Ag-Ni compound Ag$_{8}$Ni (space group I4/mmm, No. 139) by GGA-PBEsol => cell volume V (18 atoms) 286.9 Å³
LuMoN$_{3}$ (lutetium molybdenum nitride) (space group Ama2, No. 40) by GGA-PBEsol => conventional cell volume 276.5 Å³, number of formula units Z 4
Sr$_{2}$AuP (strontium gold phosphide) (space group R3m, No. 160) by r²SCAN => cell volume V (hexagonal axes, 12 atoms) 382.9 Å³, volume per atom 31.91 Å³
UTcC$_{2}$ (uranium technetium carbide) (space group Pnma, No. 62) by r²SCAN => volume of the conventional unit cell 197.1 Å³, number of atoms in the cell 16
WSi (tungsten silicide) (space group P$\bar{6}$m2, No. 187) by GGA-PBE => unit-cell volume 30.10 Å³, number of atoms in the cell 2, volume per atom 15.05 Å³
gamma-copper monoiodide (space group F$\bar{4}$3m, No. 216) by r²SCAN => cell volume 218.1 Å³, number of atoms in the cell 8
Nb-Al-Mo compound Nb$_{3}$Al$_{2}$Mo$_{3}$ (space group Immm, No. 71) by GGA-PBEsol => volume of the unit cell (16 atoms) 256.7 Å³
In2Ga3P4Sb (space group Cm) by GGA-PBEsol => unit cell volume 471.8 Å³, number of atoms in the cell 20, volume per atom 23.59 Å³
Cu$_{4}$HfZrSe$_{6}$ (copper hafnium zirconium selenide) (space group Pm, No. 6) by rev-vdW-DF2 => unit-cell volume 258.3 Å³, number of formula units Z 1, volume per atom 21.53 Å³
Ba$_{2}$PoTe (space group P4/mmm, No. 123) by r²SCAN => volume of the conventional unit cell 181.7 Å³, number of atoms in the cell 4
La2MgPtSe5 (space group P21/c) by r²SCAN+rVV10 => volume of the unit cell 914.0 Å³, number of formula units Z 4
cubic perovskite YAlO3 (space group Pm-3m) by SevenNet-l3i5 (machine-learned potential) => volume of the conventional unit cell 51.44 Å³, number of formula units Z 1